Simulation summary

## CuLiS [F-43m, No. 216]
r2SCAN+rVV10 results
magnetic moment: 0.00 μB per atom

## cubic SrF2 [Fm-3m], electrons
HSE06+SOC results
Seebeck coefficient at 300 K (doping 1e+18 per cm³): -409 μV/K
Seebeck coefficient at 300 K (doping 1e+19 per cm³): -218 μV/K
Seebeck coefficient at 300 K (doping 1e+20 per cm³): -71 μV/K